* Cd₄Se₃Te [R3m]: r2SCAN and r2SCAN+rVV10 static εr 10.3
* pyrite-type platinum pernitride, +2.4% biaxial strain in the (001) plane, other dimensions held: PBEsol (remark: doubtful) static εr 23.8
* AlO₃Sn [P3̄1m]: r2SCAN static εr 9.4
* Cs₃Mo₂NaO₈ [P3̄m1]: r2SCAN static εr 8.5
* AlCrMgS₄ [Imma]: r2SCAN and PBEsol+U static εr 10.8
* LiO₆Sr₃Ta [R3̄c]: r2SCAN static εr 20.6
* Mg2CdZnSeS3 [Cm]: r2SCAN static εr 7.7
* Cu₂MoO₅ [C2/m]: r2SCAN and HSE06 static εr 8.7
* silver fluorosulfate (AgSO₃F) [P2₁]: r2SCAN static εr 6.0
* BGaO₄Sr [Pccn]: r2SCAN static εr 7.5
* H₆IrKNaRb [F4̄3m]: PBEsol (remark: doubtful: two programs disagree under PBEsol) static εr 19.5
* Cs₂O₁₂TeW₃ [P6₃]: RPBE (remark: it relaxed far from the starting structure) static εr 21.5
* tetragonal SrHfO3 [I4/mcm]: r2SCAN (remark: doubtful: two programs disagree under PBEsol) static εr 34.3; vs experimental value: SrHfO3 (Pnma): static permittivity 31 (ceramic, at 1 MHz)
* AgAlAs₄Si₂ [I4̄]: r2SCANh static εr 12.6
* GaInN₄ScY [Pm]: r2SCAN static εr 12.5
* scandium(III) selenide (Sc₂Se₃) [Fddd]: r2SCAN static εr 21.3
* corkite (Fe₃H₆O₁₄PPbS): r2SCAN+U and HSE06 static εr 25.3
* Ca(H₂PO₄)₂·H₂O [P1̄]: r2SCAN and r2SCAN+rVV10 static εr 5.6